DFT-PBEsol predicts that TiPtSi (F-43m, no. 216) has an atomic volume of 16.6 A^3/atom.

DFT (r2SCAN) predicts that ZnPtS2 (P4_2/mmc, no. 131) has an atomic volume of 19.2 A^3/atom.